First-principles data

Compound, Symmetry, Case, Functional, Remark, Result
Sr5CaAl2O8F2, Fmm2, Ho on Ca's site, r2SCAN with HSE06 band edges, further charges may be stable, "N_unpaired (excluding 4f, q = +1) 0.00; N_unpaired (excluding 4f, q = 0) 1"
monoclinic Cs3Al2Sb3, P2_1/m, "Gd_Cs defect, reduced coordinates (0.96, 0.25, 0.6), position 2e", r2SCAN+rVV10 with HSE06 band edges, -, "N_unpaired (excluding 4f, q = +2) 0.00; N_unpaired (excluding 4f, q = +1) 1; N_unpaired (excluding 4f, q = 0) 0.00"
orthorhombic Er2HfS5, Pnma, Er_i defect, r2SCAN with HSE06 band edges, -, "N_unpaired (excluding 4f, q = +3) 0.00; N_unpaired (excluding 4f, q = +2) 1; N_unpaired (excluding 4f, q = +1) 2"